marcasite FeTe2 in Pnnm, on the r2SCAN structure; r2SCANh; calculated smallest direct band-gap energy E_g,dir: 1.45 eV
SrNb2O4 in Pbcm; DFT-HSE06; calculated smallest direct band-gap energy E_g,dir: 2.22 eV